La(CN2)F (Cmcm) by AMSET without the carriers' screening of phonons (r2SCAN's bands fitted to HSE06's, with spin-orbit coupling) -> share of polar phonons in the pure crystal's scattering of electrons at 900 K 100 %, ratio of the best axis's peak power factor with electrons at 900 K by AMSET to the worst axis's at that doping 1.7, peak power factor with electrons at 900 K by AMSET along the best axis 2.9 μW/(cm K²), conductivity with 10¹⁹ electrons per cm³ at 900 K by AMSET 4 S/cm, mobility with 10¹⁹ electrons per cm³ at 900 K by AMSET 3 cm²/(V s)